First-principles data

Zn2SnGeN4 (space group Pmn21), holes by HSE06 + spin-orbit coupling -> thermopower at 300 K for a doping level of 1e+18 cm⁻³ 516 μV K⁻¹, thermopower at 300 K for a doping level of 1e+19 cm⁻³ 321 μV K⁻¹, thermopower at 300 K for a doping level of 1e+20 cm⁻³ 145 μV K⁻¹, thermopower at 300 K for a doping level of 1e+21 cm⁻³ 65 μV K⁻¹
hexagonal CrN₂ (chromium dinitride) (space group P6̄m2), holes by HSE06 + spin-orbit coupling -> thermopower at 300 K for a doping level of 1e+18 cm⁻³ 395 μV K⁻¹, thermopower at 300 K for a doping level of 1e+19 cm⁻³ 209 μV K⁻¹, thermopower at 300 K for a doping level of 1e+20 cm⁻³ 89 μV K⁻¹, thermopower at 300 K for a doping level of 1e+21 cm⁻³ 27 μV K⁻¹
orthorhombic Al₅P₃Se₃ (space group Pmm2), holes by HSE06 + spin-orbit coupling -> thermopower at 300 K for a doping level of 1e+18 cm⁻³ 551 μV K⁻¹, thermopower at 300 K for a doping level of 1e+19 cm⁻³ 353 μV K⁻¹, thermopower at 300 K for a doping level of 1e+20 cm⁻³ 159 μV K⁻¹, thermopower at 300 K for a doping level of 1e+21 cm⁻³ 30 μV K⁻¹
hexagonal CdTe (cadmium(II) telluride) (space group P6₄22), electrons by r2SCAN + spin-orbit coupling (remark: The undoped crystal's own electrons and holes change the coefficient by 10 μV/K or more up to 10¹⁸ per cm³ at 900 K, and the second set's often at heavier doping and lower temperature too. Those values hang on the gap, and on giving electrons and holes the same relaxation time. r2SCAN usually makes a gap too narrow. HSE06 gives these bands a gap of 0.81 eV) -> thermopower at 300 K for a doping level of 1e+18 cm⁻³ -166 μV K⁻¹, thermopower at 300 K for a doping level of 1e+19 cm⁻³ -52 μV K⁻¹
hexagonal DyCuSn (space group P6₃mc), electrons by HSE06 -> thermopower at 300 K for a doping level of 1e+18 cm⁻³ -10 μV K⁻¹, thermopower at 300 K for a doping level of 1e+19 cm⁻³ -10 μV K⁻¹, thermopower at 300 K for a doping level of 1e+20 cm⁻³ -11 μV K⁻¹, thermopower at 300 K for a doping level of 1e+21 cm⁻³ -11 μV K⁻¹
tetragonal Sr₂RhTaO₆ (space group I4/m), holes by HSE06 + spin-orbit coupling -> thermopower at 300 K for a doping level of 1e+18 cm⁻³ 716 μV K⁻¹, thermopower at 300 K for a doping level of 1e+19 cm⁻³ 518 μV K⁻¹, thermopower at 300 K for a doping level of 1e+20 cm⁻³ 324 μV K⁻¹, thermopower at 300 K for a doping level of 1e+21 cm⁻³ 146 μV K⁻¹
monoclinic CaBiO₃ (space group P2₁/c), electrons by HSE06 + spin-orbit coupling -> thermopower at 300 K for a doping level of 1e+18 cm⁻³ -426 μV K⁻¹, thermopower at 300 K for a doping level of 1e+19 cm⁻³ -235 μV K⁻¹, thermopower at 300 K for a doping level of 1e+20 cm⁻³ -94 μV K⁻¹, thermopower at 300 K for a doping level of 1e+21 cm⁻³ -46 μV K⁻¹
orthorhombic MoP₂O₈ (space group P2₁2₁2), holes by r2SCAN + spin-orbit coupling (remark: The holes are so heavy that they may hop rather than move in bands, which the calculation assumes) -> thermopower at 300 K for a doping level of 1e+18 cm⁻³ 789 μV K⁻¹, thermopower at 300 K for a doping level of 1e+19 cm⁻³ 590 μV K⁻¹, thermopower at 300 K for a doping level of 1e+20 cm⁻³ 392 μV K⁻¹, thermopower at 300 K for a doping level of 1e+21 cm⁻³ 193 μV K⁻¹
trigonal CdSb₂O₆ (space group P3̄1m), electrons by r2SCAN + spin-orbit coupling -> thermopower at 300 K for a doping level of 1e+18 cm⁻³ -325 μV K⁻¹, thermopower at 300 K for a doping level of 1e+19 cm⁻³ -145 μV K⁻¹, thermopower at 300 K for a doping level of 1e+20 cm⁻³ -39 μV K⁻¹
monoclinic Mg₃Hf₂ZrN₆ (space group C2/m), holes by HSE06 + spin-orbit coupling -> thermopower at 300 K for a doping level of 1e+18 cm⁻³ 530 μV K⁻¹, thermopower at 300 K for a doping level of 1e+19 cm⁻³ 342 μV K⁻¹, thermopower at 300 K for a doping level of 1e+20 cm⁻³ 198 μV K⁻¹, thermopower at 300 K for a doping level of 1e+21 cm⁻³ 77 μV K⁻¹
LuAlO3 (space group Imma), electrons by r2SCAN + spin-orbit coupling -> thermopower at 300 K for a doping level of 1e+18 cm⁻³ -452 μV K⁻¹, thermopower at 300 K for a doping level of 1e+19 cm⁻³ -258 μV K⁻¹, thermopower at 300 K for a doping level of 1e+20 cm⁻³ -96 μV K⁻¹, thermopower at 300 K for a doping level of 1e+21 cm⁻³ -24 μV K⁻¹
monoclinic TbCl₂F (space group C2/c), electrons by r2SCAN + spin-orbit coupling -> thermopower at 300 K for a doping level of 1e+18 cm⁻³ -669 μV K⁻¹, thermopower at 300 K for a doping level of 1e+19 cm⁻³ -471 μV K⁻¹, thermopower at 300 K for a doping level of 1e+20 cm⁻³ -277 μV K⁻¹, thermopower at 300 K for a doping level of 1e+21 cm⁻³ -102 μV K⁻¹
hexagonal BaNb₄O₁₁ (space group P6₃22), holes by HSE06 + spin-orbit coupling -> thermopower at 300 K for a doping level of 1e+18 cm⁻³ 653 μV K⁻¹, thermopower at 300 K for a doping level of 1e+19 cm⁻³ 457 μV K⁻¹, thermopower at 300 K for a doping level of 1e+20 cm⁻³ 279 μV K⁻¹, thermopower at 300 K for a doping level of 1e+21 cm⁻³ 155 μV K⁻¹
pyrite-type plumbic oxide (space group Pa3̄), electrons by r2SCAN + spin-orbit coupling (remark: The undoped crystal's own electrons and holes change the coefficient by 10 μV/K or more up to 10¹⁹ per cm³ at 300 K, up to 10²⁰ at 600 K and up to 10²⁰ at 900 K, and the second set's often at heavier doping and lower temperature too. Those values, of which some even have their sign reversed, hang on the overlap, and on giving electrons and holes the same relaxation time. r2SCAN can close a real gap. HSE06 gives these bands no gap) -> thermopower at 300 K for a doping level of 1e+18 cm⁻³ 11 μV K⁻¹, thermopower at 300 K for a doping level of 1e+19 cm⁻³ 3 μV K⁻¹, thermopower at 300 K for a doping level of 1e+20 cm⁻³ -44 μV K⁻¹
SrHgO2 (space group R-3m), holes by HSE06 + spin-orbit coupling -> thermopower at 300 K for a doping level of 1e+18 cm⁻³ 578 μV K⁻¹, thermopower at 300 K for a doping level of 1e+19 cm⁻³ 382 μV K⁻¹, thermopower at 300 K for a doping level of 1e+20 cm⁻³ 206 μV K⁻¹, thermopower at 300 K for a doping level of 1e+21 cm⁻³ 106 μV K⁻¹
tetragonal ordered Ba₀.₈Sr₀.₂O (space group I4/m), holes by HSE06 + spin-orbit coupling -> thermopower at 300 K for a doping level of 1e+18 cm⁻³ 609 μV K⁻¹, thermopower at 300 K for a doping level of 1e+19 cm⁻³ 412 μV K⁻¹, thermopower at 300 K for a doping level of 1e+20 cm⁻³ 226 μV K⁻¹, thermopower at 300 K for a doping level of 1e+21 cm⁻³ 97 μV K⁻¹
Ag2HgSnSe4 (space group Pmn21), holes by r2SCAN + spin-orbit coupling (remark: The undoped crystal's own electrons and holes change the coefficient by 10 μV/K or more up to 10¹⁹ per cm³ at 300 K, up to 10²⁰ at 600 K and up to 10²⁰ at 900 K, and the second set's often at heavier doping and lower temperature too. Those values, of which some even have their sign reversed, hang on the gap, and on giving electrons and holes the same relaxation time. r2SCAN usually makes a gap too narrow. HSE06 gives these bands a gap of 0.41 eV) -> thermopower at 300 K for a doping level of 1e+18 cm⁻³ -16 μV K⁻¹, thermopower at 300 K for a doping level of 1e+19 cm⁻³ 152 μV K⁻¹, thermopower at 300 K for a doping level of 1e+20 cm⁻³ 90 μV K⁻¹, thermopower at 300 K for a doping level of 1e+21 cm⁻³ 48 μV K⁻¹
FeSi-type OsSi (space group P213), holes by HSE06 + spin-orbit coupling -> thermopower at 300 K for a doping level of 1e+18 cm⁻³ 562 μV K⁻¹, thermopower at 300 K for a doping level of 1e+19 cm⁻³ 365 μV K⁻¹, thermopower at 300 K for a doping level of 1e+20 cm⁻³ 179 μV K⁻¹, thermopower at 300 K for a doping level of 1e+21 cm⁻³ 56 μV K⁻¹
cubic Ca₃AsCl₃ (space group Pm3̄m), holes by r2SCAN + spin-orbit coupling -> thermopower at 300 K for a doping level of 1e+18 cm⁻³ 464 μV K⁻¹, thermopower at 300 K for a doping level of 1e+19 cm⁻³ 270 μV K⁻¹, thermopower at 300 K for a doping level of 1e+20 cm⁻³ 106 μV K⁻¹, thermopower at 300 K for a doping level of 1e+21 cm⁻³ 41 μV K⁻¹
hexagonal perovskite Ba₅Nb₄O₁₅, holes by HSE06 + spin-orbit coupling -> thermopower at 300 K for a doping level of 1e+18 cm⁻³ 752 μV K⁻¹, thermopower at 300 K for a doping level of 1e+19 cm⁻³ 554 μV K⁻¹, thermopower at 300 K for a doping level of 1e+20 cm⁻³ 356 μV K⁻¹, thermopower at 300 K for a doping level of 1e+21 cm⁻³ 164 μV K⁻¹
ThZr2F12 (space group C2/m), holes by r2SCAN + spin-orbit coupling (remark: The holes are so heavy that they may hop rather than move in bands, which the calculation assumes) -> thermopower at 300 K for a doping level of 1e+18 cm⁻³ 829 μV K⁻¹, thermopower at 300 K for a doping level of 1e+19 cm⁻³ 631 μV K⁻¹, thermopower at 300 K for a doping level of 1e+20 cm⁻³ 432 μV K⁻¹, thermopower at 300 K for a doping level of 1e+21 cm⁻³ 232 μV K⁻¹
rhombohedral CaMgP₂Se₆ (space group R3), holes by r2SCAN + spin-orbit coupling -> thermopower at 300 K for a doping level of 1e+18 cm⁻³ 655 μV K⁻¹, thermopower at 300 K for a doping level of 1e+19 cm⁻³ 457 μV K⁻¹, thermopower at 300 K for a doping level of 1e+20 cm⁻³ 261 μV K⁻¹, thermopower at 300 K for a doping level of 1e+21 cm⁻³ 81 μV K⁻¹